Formula  Space group  Case  lab value  Theory  Remark  Result
hexagonal nickel nitride  No. 182  P substituting for N, 1 in 6  -  r²SCAN  -  density of states within about 0.4 eV of the Fermi level 0.626 states/eV per atom
monoclinic Na2SrThTe4  No. 10  -  -  r²SCAN+rVV10 shifted to the HSE06 gap  -  refractive index at long wavelengths 2.53; electronic permittivity 6.41; refractive index at 589 nm 2.85; birefringence at long wavelengths 0.133; birefringence at 589 nm 0.206; onset of direct absorption at 1 per μm 2.64 eV
HfCoGa2  I4mm  -  -  r²SCAN  -  density 10.54 g/cm³; energy above competing phases -27 meV/atom; cohesive energy 4.67 eV/atom; states at Fermi level 0.41 per eV per atom
hexagonal Tl3Ga9O2S13  No. 174  -  -  r²SCAN  signs depend on the cell's orientation  second-harmonic coefficient (d22) -7.03 pm/V; second-harmonic coefficient (d11) 2.34 pm/V
cubic perovskite BaPaO3  -  -  -  r²SCAN  -  field gradient Vzz (Ba) 0.00 ×10²¹ V/m²; field gradient Vzz (Pa) 0.00 ×10²¹ V/m²; field gradient Vzz (O) -3.60 ×10²¹ V/m²; field gradient's asymmetry (O) 0.00; quadrupole coupling size (O) 2.23 MHz; highest NQR line (O) 0.669 MHz
triclinic CuC10N2H6I4Cl2  No. 2  -  -  HSE  -  sizes of the largest moments within atomic spheres (Cu) 0.65 μB
elpasolite Cs2NaScF6  No. 225  -  -  r²SCAN  The zero-point shift is larger than 1.5 eV, far beyond any that we have tested, so it's doubtful  Frohlich coupling (hole) 22; Frohlich coupling (electron) 17
alpha-tungsten monoboride  No. 141  -  formation enthalpy = -71.1 kJ/mol (tetragonal, 298 K)  MACE-MPA-0 (machine-learned potential)  -  formation energy -0.4 eV/atom